DFT results

AsPO5 (#19); r²SCAN; specific heat at 300 K: 0.585 J/(g K)
CaLaGaO4 (Pnma); r²SCAN; specific heat at 300 K: 0.456 J/(g K)
corundum-type Ga2O3; r²SCAN; specific heat at 300 K: 0.501 J/(g K)
rock salt NiO; r2SCAN+U; specific heat at 300 K: 0.550 J/(g K)